Calculated properties

Q: What does HSE06 give for the (001) facet of PdSe2O6 (No. 14) (terminated by half a plane of O, with half a plane of O and Se beneath, from the bulk band edges)?
A: The surface electron affinity is 5.5 eV.

Q: What does r2SCAN give for the (100) facet of RuMg2O4 (No. 91) (terminated by half a plane of O, with 2 Mg beneath, from the bulk band edges)?
A: The surface electron affinity is 3.1 eV.

Q: What does r2SCAN give for the (010) surface of thortveitite (Sc2Si2O7) (C2/m) (ending in Sc over 2 O, from the bulk band edges)?
A: The surface electron affinity is 1.6 eV.

Task: estimate the r2SCAN result for the (0001) facet of Ba3P2O8 (No. 166) (Ba-terminated, with 3 O beneath, from the bulk band edges).
Answer: surface electron affinity -1.5 eV

Task: estimate the r2SCAN+rVV10 result for the (001) facet of Tl2Te3 (No. 15) (terminated by half a plane of Te, with Te and Tl beneath, from the bulk band edges).
Answer: surface electron affinity 4.1 eV

Q: What does HSE06 give for the (010) surface of CdGeAsP (Cc) (ending in CdAs over Ge, from the bulk band edges)?
A: The surface electron affinity is 4.3 eV.

Task: estimate the r2SCAN+U result for the (010) facet of TaFeBa4O8 (No. 65) (Ba2O2-terminated, with FeTaO4 beneath, from the bulk band edges).
Answer: surface electron affinity 0.9 eV

Q: What does HSE06 give for the (110) facet of GeS2 (No. 122) (terminated by half a plane of Ge, with S beneath, from the bulk band edges)?
A: The surface electron affinity is 3.4 eV.

Q: What does r2SCAN+rVV10 give for the (103) facet of Al2InAg3Se6 (No. 82) (terminated by 3 Se, with In2Al beneath, from the bulk band edges)?
A: The surface electron affinity is 4.7 eV.

Task: estimate the HSE06 result for the (120) surface of ZrMo2O8 (Pmn21) (ending in O over O, O (out of MoO), half a plane of O, MoO, Mo (out of MoO), Zr and O, from the bulk band edges).
Answer: surface electron affinity 5.3 eV

Task: estimate the HSE06 result for the (010) facet of HfLa2CaO6 (No. 14) (film 11.9 angstroms in thickness).
Answer: surface electron affinity 1.7 eV

Q: What does HSE06 give for the (100) facet of C2H6O6P2Pu (No. 14) (H-terminated, with 2 H beneath, from the bulk band edges)?
A: The surface electron affinity is 3.8 eV.

Task: estimate the r2SCAN result for the (111) surface of Cu2CdSiSeS3 (Cm) (ending in Cu over S, from the bulk band edges).
Answer: surface electron affinity 4.0 eV

Task: estimate the HSE06 result for the (001) facet of TeOF2 (No. 4) (F-terminated, with Te beneath, from the bulk band edges).
Answer: surface electron affinity 2.9 eV

Task: estimate the r2SCAN+rVV10 result for the (010) facet of olivine-type SnMg2Se4 (terminated by half a plane of MgSe2, with MgSnSe2 beneath, from the bulk band edges).
Answer: surface electron affinity 4.0 eV

Q: What does r2SCAN give for the (11-20) facet of 3R β-CuSCN (No. 160) (CuSCN-terminated, with CuSCN beneath, from the bulk band edges)?
A: The surface electron affinity is 2.5 eV.

Task: estimate the HISS result for the (11-20) facet of InHgPSe (No. 160) (film 10.5 angstroms in thickness).
Answer: surface electron affinity 4.3 eV

Q: What does r2SCAN give for the (001) facet of monoclinic PrSc3B4O12 (O-terminated, with O and B beneath, from the bulk band edges) (remark: 4f levels left out)?
A: The surface electron affinity is 2.1 eV.

Q: What does HSE06 give for the (001) facet of SnZrO4 (No. 15) (film 7.6 angstroms in thickness)?
A: The surface electron affinity is 3.3 eV.

Task: estimate the r2SCAN result for the (001) facet of RhSi3P3 (No. 4) (P-terminated, with SiP beneath, from the bulk band edges).
Answer: surface electron affinity 4.3 eV

Q: What does HSE06 give for the (101) facet of NiMgO2 (No. 141) (NiO-terminated, with MgO beneath, from the bulk band edges)?
A: The surface electron affinity is 1.2 eV.

Q: What does MS0 give for the (100) facet of Sn2Ge3C (No. 44) (film 9.7 angstroms in thickness)?
A: The surface electron affinity is 4.4 eV.

Q: What does HSE06 give for the (010) facet of WBi2O6 (No. 12) (WBi2O6-terminated, with WBi2O6 beneath, from the bulk band edges)?
A: The surface electron affinity is 3.9 eV.

Q: What does rVV10 give for a 2D sheet of La2GeI2 (No. 164) (thickness of 3 layers)?
A: The surface electron affinity is 4.6 eV.